| Crystal | Space group | System | Theory | Remark | Result | measured |
|---|---|---|---|---|---|---|
| La27Pt17Cu | P1 | dilute solid solution of copper | r2SCAN | - | dissolution energy of the dopant 0.03 eV; enthalpy of solution of the dopant at saturation 0.23 eV; volume change per dopant atom -0.5 Å³; solute-vacancy binding energy -0.06 eV | - |
| Fm-3m NbN(100) on Fm-3m ThSe(100) | - | - | r2SCAN+rVV10 | - | work of separation 1.40 J/m²; shortest film–substrate distance 2.56 Å; ΔΦ (NbN relative to ThSe) 0.53 eV | - |
| PbNb5Se8 | C2/m | - | r2SCAN | - | atomic volume 21.1 Å³/atom | - |
| YIn2Sn2 | Cmcm | - | r2SCAN | - | energy width ΔE of the hyperbolic window 0.00 eV; ⟨ε_2^inter⟩ (800–2500 nm) 60 | - |
| Rb2PuBr2Cl4 | C2/m | - | r2SCAN+rVV10 | - | net spin moment 0.00 μ_B/atom | - |
| ScIn(PO4)2 | I-4m2 | - | r2SCAN | - | Sc 3d orbital occupancy per atom 1.1; centroid of the occupied Sc 3d PDOS (E_VBM = 0) -3.16 eV; In 5s orbital occupancy per atom 0.5; centroid of the occupied In 5s PDOS (E_VBM = 0) -6.26 eV; In 5p orbital occupancy per atom 0.7; centroid of the occupied In 5p PDOS (E_VBM = 0) -4.74 eV | - |
| CuInSe2(101)/CuInS2(101) interface, lattice match 2 | - | - | r2SCAN+rVV10 with dielectric-dependent hybrid r2SCAN band edges | not checked against measurements | E_v(CuInSe2) - E_v(CuInS2) 0.15 eV; E_c(CuInSe2) - E_c(CuInS2) -0.23 eV | the interface of CuInS2 with CuInSe2: valence band offset 0.87 eV (in size, core-level XPS) |
| KRhO2 | P63/mmc | - | r2SCAN | - | in-plane (ab) hole effective mass 5.2 m0; effective hole mass along the crystallographic c axis 5.9 m0 | - |